Task: estimate the DFT (PBEsol) result for alpha-V₂O₅.
Answer: conventional cell volume (Z = 2) 177.9 Å³

Task: estimate the PBE+rVV10L result for SrGa2 (space group P6/mmm).
Answer: conventional cell volume 77.64 Å³ and number of atoms in the cell 3

Task: estimate the DFT (PBEsol) result for rhombohedral YOF (space group R-3m).
Answer: conventional cell volume (hexagonal axes, 18 atoms) 231.9 Å³

Q: What does r2SCAN meta-GGA give for Ce2PtP2O (space group C2/m)?
A: The conventional cell volume is 467.5 Å³ and the number of formula units Z is 4.